Simulation summary

When PrMnO4 (P21/c) is calculated with r2SCAN+rVV10, the cell volume V is 316.6 Å³, the number of atoms in the cell is 24 and the volume per atom is 13.19 Å³. We ran PBEsol+D3 on ordered CuGa0.5Al0.5Se2 (I-4, tetragonal) and found that its unit cell volume (16 atoms) is 342.5 Å³ and its volume per atom is 21.41 Å³. We ran MACE-MPA-0 (machine-learned potential) on CaTiN2O8 (C2/m, monoclinic) and found that its volume of the conventional unit cell (24 atoms) is 269.8 Å³. We ran PET-OMat-S (machine-learned potential) on Hf4In (Immm, orthorhombic) and found that its unit cell volume (10 atoms) is 223.2 Å³ and its volume per atom is 22.32 Å³. We ran MACE-MPA-0+D3(BJ) (machine-learned potential) on Hf3ZrO8 (P1, triclinic) and found that its conventional cell volume is 134.5 Å³ and its number of formula units Z is 1. When NaAsS2 (P2_1/c, monoclinic) is calculated with vdW-DF-cx, the cell volume V is 365.4 Å³, the number of formula units Z is 4 and the volume per atom is 22.84 Å³. We ran HISS on In6GaAs7 (R3) and found that its unit-cell volume (hexagonal axes) is 1135 Å³ and its number of atoms in the cell is 42. We ran DFT (PBE) on PbSiGe2 (R3m, rhombohedral) and found that its unit cell volume (hexagonal axes) is 326.7 Å³, its number of formula units Z is 3 and its volume per atom is 27.23 Å³. We ran PBE+U on CsRbVF7 (Pmmn, orthorhombic) and found that its unit-cell volume is 391.8 Å³ and its number of formula units Z is 2. We ran r2SCAN meta-GGA on CdPbSe2 (P4/mmm, tetragonal) and found that its unit-cell volume (Z = 1) is 105.2 Å³ and its volume per atom is 26.30 Å³. When Ba2ScTaO6 (P4/mmm) is calculated with r2SCAN meta-GGA, the conventional cell volume is 140.8 Å³ and the number of atoms in the cell is 10. We ran r2SCAN meta-GGA on ordered Cd0.5Hg0.5S (Pna2_1, orthorhombic) and found that its unit cell volume is 411.5 Å³, its number of atoms in the cell is 16 and its volume per atom is 25.72 Å³.